First-principles data

Crystal  Symmetry  Case  Functional  Remark  Result
Rb4SnO4  P-1  electron transport  HSE06 + spin-orbit coupling  -  peak relaxation-time-normalized power factor at 300 K 2.7 ×10¹⁰ W/(m K² s); peak relaxation-time-normalized power factor at 600 K 7.4 ×10¹⁰ W/(m K² s); peak relaxation-time-normalized power factor at 900 K 13 ×10¹⁰ W/(m K² s)
Sr6Te3SeS2  C2/m  holes  r²SCAN + spin-orbit coupling  -  peak relaxation-time-normalized power factor at 300 K 2.9 ×10¹⁰ W/(m K² s); peak relaxation-time-normalized power factor at 600 K 9.8 ×10¹⁰ W/(m K² s); peak relaxation-time-normalized power factor at 900 K 18 ×10¹⁰ W/(m K² s)
Li2ZrTeO6  R3  electron transport  HSE06 + spin-orbit coupling  -  peak relaxation-time-normalized power factor at 300 K 11 ×10¹⁰ W/(m K² s); peak relaxation-time-normalized power factor at 600 K 31 ×10¹⁰ W/(m K² s); peak relaxation-time-normalized power factor at 900 K 53 ×10¹⁰ W/(m K² s)
ScAlCO  P63mc  electron transport  HSE06 + spin-orbit coupling  -  peak relaxation-time-normalized power factor at 300 K 21 ×10¹⁰ W/(m K² s); peak relaxation-time-normalized power factor at 600 K 64 ×10¹⁰ W/(m K² s); peak relaxation-time-normalized power factor at 900 K 100 ×10¹⁰ W/(m K² s)
La2Zr2O5Se2  I4/mmm  holes  HSE06 + spin-orbit coupling  -  (PF/τ)_max (900 K, abs(S) ≥ 100 μV/K) 13 ×10¹⁰ W/(m K² s)
Ba4BiSbO  I4mm  holes  r²SCAN + spin-orbit coupling  The undoped crystal's own electrons and holes change the coefficient by 10 μV/K or more up to 10¹⁹ per cm³ at 900 K, and the second set's often at heavier doping and lower temperature too. Those values hang on the gap, and on giving electrons and holes the same relaxation time. r2SCAN usually makes a gap too narrow. HSE06 gives these bands a gap of 0.70 eV  peak relaxation-time-normalized power factor at 300 K 3.2 ×10¹⁰ W/(m K² s); peak relaxation-time-normalized power factor at 600 K 7.4 ×10¹⁰ W/(m K² s); peak relaxation-time-normalized power factor at 900 K 12 ×10¹⁰ W/(m K² s)
Sr2CaAsN  Imma  electron transport  r²SCAN + spin-orbit coupling  The undoped crystal's own electrons and holes change the coefficient by 10 μV/K or more up to 10¹⁸ per cm³ at 900 K, and the second set's often at heavier doping and lower temperature too. Those values hang on the gap, and on giving electrons and holes the same relaxation time. r2SCAN usually makes a gap too narrow. HSE06 gives these bands a gap of 1.09 eV  peak relaxation-time-normalized power factor at 300 K 3.1 ×10¹⁰ W/(m K² s); peak relaxation-time-normalized power factor at 600 K 11 ×10¹⁰ W/(m K² s); peak relaxation-time-normalized power factor at 900 K 23 ×10¹⁰ W/(m K² s)
AgCN4H4  P-1  electron transport  HSE06 + spin-orbit coupling  -  (PF/τ)_max (300 K, abs(S) ≥ 100 μV/K) 11 ×10¹⁰ W/(m K² s)
Cu2GaAlTe4  I-42m  electron transport  HSE06 + spin-orbit coupling  -  (PF/τ)_max (600 K, abs(S) ≥ 100 μV/K) 14 ×10¹⁰ W/(m K² s); (PF/τ)_max (900 K, abs(S) ≥ 100 μV/K) 27 ×10¹⁰ W/(m K² s)
BaCaMgTe3  Cmcm  holes  r²SCAN + spin-orbit coupling  -  peak relaxation-time-normalized power factor at 300 K 5.5 ×10¹⁰ W/(m K² s); peak relaxation-time-normalized power factor at 600 K 16 ×10¹⁰ W/(m K² s); peak relaxation-time-normalized power factor at 900 K 25 ×10¹⁰ W/(m K² s)
AgInHfS4  Imma  holes  HSE06 + spin-orbit coupling  -  peak relaxation-time-normalized power factor at 300 K 23 ×10¹⁰ W/(m K² s); peak relaxation-time-normalized power factor at 600 K 46 ×10¹⁰ W/(m K² s); peak relaxation-time-normalized power factor at 900 K 60 ×10¹⁰ W/(m K² s)
ScGaO3  C2/c  electron transport  r²SCAN + spin-orbit coupling  -  peak relaxation-time-normalized power factor at 300 K 5.5 ×10¹⁰ W/(m K² s); peak relaxation-time-normalized power factor at 600 K 14 ×10¹⁰ W/(m K² s); peak relaxation-time-normalized power factor at 900 K 22 ×10¹⁰ W/(m K² s)